First-principles data

1. ordered Sc₀.₅Ga₀.₅N (R-3m, No. 166), -3% uniaxial strain along [11-20]: SevenNet-l3i5 (machine-learned potential) V/N 11 Å3/atom
2. MnFeO₃ (C2, No. 5): r²SCAN+U maximum altermagnetic splitting ΔE_max 0.19 eV, mean altermagnetic band splitting 0.051 eV, energy of the lowest non-altermagnetic order relative to the lowest altermagnetic order 32.8 meV per magnetic atom
3. LiCrHfO₄ (Imma, No. 74): DFT-r2SCAN total magnetic moment per atom 0.0 Bohr magnetons per atom
4. InAl₂P₂As (I-4m2, No. 119), on the lattice of GaAl2P2As: PBE+D3 calculated energy gap 1.4 eV
5. NaInSe₂ (R-3m, No. 166), +1.2% biaxial strain in the (0001) plane: DFT-PBEsol out-of-plane strain ε_⊥ for the (0001) orientation -0.885 %
6. antifluorite Na2Se (Fm-3m): GW (G0W0 from PBEsol) calculated direct gap E_g,dir 3.659 eV
7. Cs₃VO₄ (I-43m, No. 217): r²SCAN+rVV10 maximum phonon frequency ω_max at the Gamma point (no NAC) 808 1/cm, dominant Raman peak position (120–400 cm⁻¹ window) 334 1/cm, absolute Raman efficiency of the dominant line in the 120–400 cm⁻¹ window 142.2 10⁻⁹ per cm and steradian, total Raman dS/dΩ (non-LO modes, 120–400 cm⁻¹) 147.9 10⁻⁹ per cm and steradian, area of the most intense Raman band in the 120–400 cm⁻¹ range as a percentage of the full-spectrum area 66 %
8. Na₂B₂S₅ (Cmcm, No. 63): DFT-PBE formation energy per atom -0.7 eV atom⁻¹